{"compound": "CaOs2Si2", "space_group": "I4/mmm", "method": "r²SCAN", "conventional cell volume [Å³]": 169.6, "number of formula units Z": 2}
{"compound": "trigonal Sb2Te5", "space_group": "P-3m1", "method": "rev-vdW-DF2", "volume of the conventional unit cell (7 atoms) [Å³]": 222.4}
{"compound": "orthorhombic Pb2RuSnO6", "space_group": "Pmm2", "method": "PBE", "unit cell volume [Å³]": 136.2, "number of formula units Z": 1}
{"compound": "Co3Fe9O16", "space_group": "P2/m", "method": "r²SCAN+U", "cell volume V [Å³]": 296.5, "number of formula units Z": 1}
{"compound": "rock-salt mercuric oxide", "method": "HSE06", "unit-cell volume [Å³]": 113.8, "number of atoms in the cell": 8}
{"compound": "FePtNi", "space_group": "I4mm", "method": "r²SCAN", "cell volume V (6 atoms) [Å³]": 76.75, "volume per atom [Å³]": 12.79}
{"compound": "trigonal TaCSi", "space_group": "P3212", "method": "r²SCAN", "unit cell volume [Å³]": 107.7, "number of formula units Z": 3}
{"compound": "orthorhombic TiCr2Ge6", "space_group": "C222", "method": "PBE", "unit cell volume (Z = 2) [Å³]": 267.7}